We ran AMSET without the carriers' screening of phonons (r2SCAN's bands fitted to HSE06's, with spin-orbit coupling) on MgSb2 [I4122] (temperature: 300, bands: hse06, carriers: electrons, doping: 19) and found that its n-type carrier mobility at room temperature computed with AMSET is 354 cm²/(V s), its electron drift mobility along the second-best axis at room temperature from AMSET is 420 cm²/(V s), its relative contribution of polar optical phonons to electron scattering in the pure crystal at room temperature is 87 %, its intrinsic electron–polar-phonon scattering rate at room temperature is 19.1 per ps, its electron mobility at n = 10¹⁹ cm⁻³ and 300 K (AMSET) is 242 cm²/(V s) and its electrical conductivity at an electron concentration of 10¹⁹ cm⁻³ and 300 K (AMSET) is 388 S/cm.